Simulation summary

zirconium silicon sulfide (ZrSiS) (space group P4/nmm) by r2SCAN+rVV10, for the best-conducting or the mean polarisation (remark: above a zero of ε1 at 1.09 eV that is too damped to count) → lowest plasmon energy (best-conducting or mean polarization) 19.99 eV